DFT results

r²SCAN+rVV10 predicts that C₂₈H₂₆Cl₆N₄Pt (P1̄) has a cohesive energy with spin-orbit coupling of 4.92 eV/atom.

DFT-r2SCAN predicts that VRhGa₂ (Fm3̄m) has a net magnetic moment of 0.67 μB/atom.

DFT-HSE06 predicts that the Nb 3d5/2 core level of WC-type NbN (P-6m2) (remark: The crystal has few states at the Fermi level, so the lifted electron may raise that level in the supercell, and the energy with it. In r2SCAN such crystals' lines lay up to 0.8 eV above those with the electron taken out) has a binding energy from the Fermi level of 202.85 eV.

r²SCAN with spin–orbit coupling gives Ba₃In₂Se₆ (C2/c) a valence spin splitting of 0.00 meV, a valence spin splitting coefficient α of 0.00 eV Å, a conduction spin splitting of 0.00 meV and a conduction spin splitting coefficient α of 0.00 eV Å.

DFT-r2SCAN gives Ba3Sr3NbO8 (R-3m) a formation energy of -2.88 eV/atom.

HSE06 with spin–orbit coupling predicts that hole transport in LuRh₃C (Pm3̄m) has a Seebeck coefficient at 300 K (doping 1e+18 per cm³) of -11 μV/K, a Seebeck coefficient at 300 K (doping 1e+19 per cm³) of -11 μV/K, a Seebeck coefficient at 300 K (doping 1e+20 per cm³) of -7 μV/K and a Seebeck coefficient at 300 K (doping 1e+21 per cm³) of 39 μV/K.

r²SCAN+rVV10 gives Ba₃LaTe₄ (Cmmm) a mean Bader basin volume (Ba) of 29.4 Å³, a mean Bader basin volume (La) of 25.8 Å³ and a mean Bader basin volume (Te) of 51.8 Å³.

DFT-r2SCAN gives SrMgPd₂Ge₂ (P3̄m1) a permittivity at 633 nm (ε1) of -7.5 and a permittivity at 633 nm (ε2) of 13.

DFT-HSE06 predicts that CsRb(SH)(SeH) (P2/c) has a calculated least direct gap of 4.18 eV and a calculated band gap with spin-orbit coupling of 4.13 eV.

r²SCAN+rVV10 with HSE06 band edges gives interstitial Ca in SrCa2Te3 (Immm) (in the growth that favours it most) (remark: further charges may be stable) a formation energy with Fermi level at valence band top (charge +2) of -0.95 eV, a formation energy with Fermi level at valence band top (charge +1) of 1.23 eV and a formation energy with Fermi level at valence band top (charge 0) of 3.52 eV.

r²SCAN+rVV10 predicts that glassy TiO₂-HfO₂-Al₂O₃ (molar ratio 60.4:29.7:9.9) (remark: a learned potential made the glass) has a harmonic heat capacity (500 K) of 0.575 J/(g K) and a harmonic heat capacity (600 K) of 0.598 J/(g K).

DFT-r2SCAN predicts that IrPt₂Ag (R3̄m) has a mean interband ε2 from 800 to 2500 nm of 80.

DFT-r2SCAN gives ZrNi₄Zn (F4̄3m) a field gradient Vzz (Zr) of 0.00 ×10²¹ V/m², a field gradient Vzz (Ni) of -4.13 ×10²¹ V/m², a field gradient's asymmetry (Ni) of 0.00, a quadrupole coupling size (Ni) of 16.2 MHz, a highest NQR line (Ni) of 8.08 MHz and a field gradient Vzz (Zn) of 0.00 ×10²¹ V/m².

PET-OMAD-S (machine-learned potential) predicts that hcp Ir has an elastic Debye temperature of 385.7 K. Experimentally, Ir (fcc, Fm-3m) has a Debye temperature of 430 K.

r²SCAN+rVV10 gives Ca₂Bi₂(PO₄)₃Cl (P1) a mean voltage with Li down to 1.5 V of 2.68 V, a capacity for Li down to 1.5 V of 196 mAh/g, a change of volume with Li down to 1.5 V of 20 % and a share of the capacity that fully reducing Bi could supply of 100 %.

DFT-PBEsol gives BeCd2ZnSe4 (R3m) (on the lattice of BeCd2ZnS4) a calculated band gap of 1.16 eV.

r²SCAN+rVV10 gives Rb₂KTl₃Cl₆ (C2/m) a mean Bader charge (Rb) of 0.85 e, a mean Bader charge (K) of 0.85 e, a mean Bader charge (Tl) of 0.73 e and a mean Bader charge (Cl) of -0.79 e.

r²SCAN+U gives KMnF₄ (P2₁/c) an isochoric specific heat at 298 K of 0.753 J/(g K).

SG4 gives Hg₄ZnSe₂Te₃ (R3m) a lowest optical phonon at the zone centre (negative if imaginary) of 16.25 cm⁻¹.

DFT-r2SCAN predicts that HgS (Pm3̄m) has a density of 9.460 g/cm³, a mean distance to the nearest neighbour of 2.982 Å, a lattice constant a of 3.444 Å and a mean distance from the Hg site to its 8 nearest neighbours of 2.982 Å. Experiment gives HgS (red, hexagonal, P3121) a density of 8.17 g/cm³ (298 K).

DFT-r2SCAN predicts that SrFe2Rh3 (P6/mmm) has a magnetisation of 0.90 T and a spin polarisation at Fermi level of 21 %.

DFT-r2SCAN gives LaAu₂Sn₂ (P4/nmm) an interband ε2 (0.5 eV) of 44, an interband ε2 (0.75 eV) of 30, an interband ε2 (1 eV) of 24, an interband ε2 (1.25 eV) of 23, an interband ε2 (1.5 eV) of 25 and an interband ε2 (2 eV) of 21.

r²SCAN+rVV10 gives Cs₂Na₂ThSe₄ (C2/m) a hole mass (along b) of 1.3 m_e, a hole mass (at 4° from a) of 2.2 m_e and a hole mass (at 4° from the normal to the ab plane) of 10 m_e.

AK13 gives NaAgGa₂Te₄ (I4̄) a calculated band gap of 1.57 eV.